Calculated properties

crystal  symmetry  system  expt.  method  remark  result
InPtLi2  F-43m  -  -  r2SCAN  -  total DOS at the Fermi energy calculated with SOC 0.34 per eV per atom
Sr2Ge3O8  C2/m  As(Ge), site 2a at 0 0 0, in the growth that favours it most  -  r²SCAN with HSE06 band edges  -  formation energy (EF = Eg/2) 0.12 eV
YVxMn1−xO3 (x = 0.75)  Pnma  randomly substituted solid solution  -  r²SCAN+U  -  atomic volume 11 Å³/atom
Ba2PaIrO6  Fm-3m  -  -  HSE06  -  calculated smallest valence-to-conduction band separation at the same k-point 3.15 eV; calculated band-gap energy (incl. SOC) 2.88 eV; calculated Eg^dir (with SOC) 2.88 eV
NaMg3Al6Si6O18(BO3)3(OH)4  R3m  -  -  r2SCAN  -  EFG Vzz (Si) 1.60 ×10²¹ V/m²; asymmetry parameter of the electric field gradient at Si 0.87; EFG Vzz (B) 2.84 ×10²¹ V/m²; asymmetry parameter of the electric field gradient at B 0.29; magnitude of the B quadrupole coupling constant 2.79 MHz; highest ν_NQR(B) 1.41 MHz
antimony(III) selenide  C2/m  F(Se), site 4i at 0.12 0 0.96, in the growth that favours it most  -  r²SCAN+rVV10 with HSE06 band edges  -  charge-state +1 formation energy (EF at the VB maximum) 0.33 eV; charge-state -1 formation energy (EF at the VB maximum) 1.60 eV
AlGaMgO4  P4122  -  -  r2SCAN  -  E_above_hull 55 meV/atom; E_coh 5.57 eV/atom; calculated density 4.52 g cm⁻³
In2Al5As4Bi3  R3m  on the lattice of In2Al5As4Sb3  -  r2SCAN  -  lowest q = 0 optical phonon frequency ν_opt (minus sign if imaginary) 13.91 1/cm
phenakite-type Be2GeO4  -  -  density 3.868 g/cm³ (R-3)  r2SCAN  -  calculated density 3.87 g cm⁻³; formation energy ΔEcp relative to the most competing phases -9 meV/atom; E_coh 5.72 eV/atom
α-SnMnLi2S4  -  at 300 K  -  r2SCAN  -  κL ∥ a (within one 100 nm grain) 2.4 W m⁻¹ K⁻¹; grain-interior phonon thermal conductivity parallel to b at 100 nm grain size 2.8 W m⁻¹ K⁻¹; lattice thermal conductivity κL of an individual 100 nm crystallite along the c axis 3.8 W m⁻¹ K⁻¹
Ga2BaGe2O8  P21/c  Co(Ga), site 4e at 0.43 0.08 0.73, in the growth that favours it most  -  r²SCAN with HSE06 band edges  further charges may be stable  charge-state -1 formation energy (EF at the VB maximum) 4.28 eV
Li2TeCl6  P-31m  two-dimensional crystal, 2 layers  -  rVV10  -  cleavage energy 0.2 J m⁻²
bixbyite indium sesquioxide  Ia-3  Ti(In)  -  HSE06  -  net magnetic moment of the defect with charge +1 0 μ_B
C2H10CeCl3O3  P-1  -  -  r²SCAN+rVV10  -  C44 11.6 GPa; C55 3.1 GPa; C66 11.2 GPa; C14 1.3 GPa; C15 -3.5 GPa; C16 2.7 GPa
Ti2Rb4NH2OF15  P1  start: r²SCAN  -  GW (G0W0 from r²SCAN)  -  calculated bandgap 7.2 eV
monoclinic hafnium(IV) fluoride  -  -  cohesive energy 5.97 eV per atom (heats of formation), density 7.1 g/cm³, formation enthalpy -461.4 kcal/mol (monoclinic, 298 K)  r2SCAN  -  E_above_hull 6 meV/atom; E_coh 6.05 eV/atom; calculated density 7.02 g cm⁻³; formation energy with SOC -4.065 eV/atom